DFT results

At the harmonic phonons (r2SCAN, with PBEsol's Born charges) level, Gd(CN2)F [Cmcm] shows a high-to-low edge ratio of the lowest-lying vibrational band gap at the r2SCAN level (1 if no gap opens) of 1.56, a highest r2SCAN phonon frequency of 2235 cm-1, a softest optical mode frequency at the Γ point (r2SCAN, negative for an unstable mode) of 99 cm-1 and a lattice specific heat at 298 K in the harmonic approximation (r2SCAN) of 89.0 J/(mol K).

At the a learned potential, harmonic, at constant volume, on a structure that the potential relaxed and DFT didn't level, CsSbF6 [P3m1] shows a harmonic heat capacity at 298 K by a learned potential of 164.0 J/(mol K).

According to PBEsol, zinc-blende ZnS [F-43m] has a coefficient of linear expansion at room temperature averaged over the three principal axes of 6.717 ×10⁻⁶ K⁻¹, a Grüneisen coefficient at a temperature of 300 K of 0.825, a C_p at room temperature of 45.18 J/(mol K) and an entropy (298.15 K) of 58.56 J/(mol K). Measurements on it find a linear thermal expansion coefficient of 6.5 10⁻⁶/K (polycrystal, CVD, treated at high temperature and pressure), a Grüneisen parameter of -0.14 (zincblende, low-temperature limit, from thermal expansion), a heat capacity of 46.02 J/(mol K) (sphalerite, 298 K) and a standard entropy of 57.7 J/(mol K) (cubic, 298 K).

At the PET-OMat, anharmonic (SCPH), on a structure that the potential relaxed and DFT didn't level, Ba2Sn [Fm-3m] (temperature: 600) shows a SCPH vibrational entropy S_vib at 600 K (MLIP) of 216.3 J/(mol K), a minimum T with no imaginary phonon modes (SCPH + MLIP) of 0.0 K and a σ^A (600 K, SCPH, MLIP, no zero-point motion) of 0.39.

According to PBEsol, quasi-harmonic to first order, at constant pressure, with the electrons' part, if any, Ni3InAs [Pbcm] has a constant-pressure heat capacity at room temperature calculated with PBEsol of 123.0 J/(mol K).

According to self-consistent phonons (a learned potential corrected by r2SCAN, on DFT's structure as the potential relaxed it when warm), Mg3BiSb [P3m1] (temperature: 600) has a SCPH lattice vibrational free energy at 600 K (r2SCAN-corrected machine-learned force field) of -189.4 meV per atom, a vibrational entropy at 600 K by SCPH in a potential corrected to r2SCAN of 279.0 J/(mol K) and a dynamical stabilization temperature (SCPH, r2SCAN-corrected potential) of 0.0 K.

According to a learned potential, harmonic, on a structure that the potential relaxed and DFT didn't, LiMnGeF7 [C2] has an upper-to-lower edge frequency ratio of the lowest phonon band gap (machine-learning potential, 1 if no gap) of 1.07, an E_ZP (ML potential) of 60.1 meV per atom and a S_vib (298 K, MLIP) of 213 J/(mol K).

At the a learned potential, harmonic, at constant volume, on a structure that the potential relaxed and DFT didn't level, K3Cd2ZnSb3 [P-62m] shows a harmonic heat capacity at 298 K by a learned potential of 218.7 J/(mol K).

At the PET-OMAD-S (machine-learned potential) level, rock-salt TaC [Fm-3m] shows a coefficient of linear expansion at room temperature averaged over the three principal axes of 6.068 ×10⁻⁶ K⁻¹, a Grüneisen coefficient at a temperature of 300 K of 2.010, a C_p at room temperature of 37.08 J/(mol K) and an entropy (298.15 K) of 46.54 J/(mol K). Experiment gives it a linear thermal expansion coefficient of 6.7 10⁻⁶/K (polycrystal, 298 to 1273 K), a heat capacity of 8.76 cal/(mol K) (298.15 K, low-temperature calorimetry) and a standard entropy of 10.1 cal/(mol K) (S(298.15 K) - S(0 K)).

According to PET-MAD, harmonic (on a structure that the potential relaxed and DFT didn't), CsBaBiF6 [P21/m] has an upper-to-lower edge frequency ratio of the lowest phonon band gap (machine-learning potential, 1 if no gap) of 1.08, an E_ZP (ML potential) of 32.7 meV per atom, a S_vib (298 K, MLIP) of 317.7 J/(mol K) and a harmonic heat capacity at 298 K by a learned potential of 207.9 J/(mol K).

At the PBEsol level, Ga2AlP3 [P3m1] shows a frequency of the lowest Γ-point optical mode (negative values denote imaginary frequencies) of 72.97 cm-1, a coefficient of linear expansion at room temperature averaged over the three principal axes of 4.037 ×10⁻⁶ K⁻¹, an α_⊥c(300 K) of 4.003 ×10⁻⁶ K⁻¹, a linear thermal expansion coefficient parallel to the c axis at room temperature of 4.104 ×10⁻⁶ K⁻¹, a Grüneisen coefficient at a temperature of 300 K of 0.588 and a C_p at room temperature of 128.76 J/(mol K).

At the PBEsol level, Mo [Im-3m] (at 2.5 GPa) shows a coefficient of linear expansion at room temperature averaged over the three principal axes of 4.636 ×10⁻⁶ K⁻¹, a Grüneisen coefficient at a temperature of 300 K of 1.575, a C_p at room temperature of 23.71 J/(mol K) and an entropy (298.15 K) of 28.32 J/(mol K). As measured, Mo (Im-3m) at ambient pressure has a linear thermal expansion coefficient of 4.8 10⁻⁶/K (293 to 373 K), a Grüneisen parameter of 1.57 (293 K, from expansion) and a standard entropy of 28.66 J/(mol K) (298 K). As measured, Mo (bcc, Im-3m) at ambient pressure has a heat capacity of 23.7 J/(mol K).

According to PET-MAD, harmonic, on a structure that the potential relaxed and DFT didn't, Nb4BAs3 [R3m] has an upper-to-lower edge frequency ratio of the lowest phonon band gap (machine-learning potential, 1 if no gap) of 1.81, an E_ZP (ML potential) of 45.1 meV per atom and a S_vib (298 K, MLIP) of 206.4 J/(mol K).

At the PBEsol level, periclase (MgO) shows a coefficient of linear expansion at room temperature averaged over the three principal axes of 10.73 ×10⁻⁶ K⁻¹, a Grüneisen coefficient at a temperature of 300 K of 1.569, a C_p at room temperature of 37.70 J/(mol K) and an entropy (298.15 K) of 27.48 J/(mol K). In the lab, it shows a linear thermal expansion coefficient of 14 10⁻⁶/K (ceramic, mean), a Grüneisen parameter of 1.55 (thermodynamic, from αK_T/ρC_V), a heat capacity of 37.2 J/(mol K) (298 K, microcrystal) and a standard entropy of 26.94 J/(mol K) (298.15 K).

According to a learned potential, quasi-harmonic to first order, at constant pressure, on a structure that the potential relaxed and DFT didn't, Pd5Ga3 [Pbam] has a C_p at room temperature (MLIP) of 196.8 J/(mol K).

According to PBEsol, quasi-harmonic to first order, at constant pressure, LaBC5 [Amm2] has a constant-pressure heat capacity at room temperature calculated with PBEsol of 88.2 J/(mol K).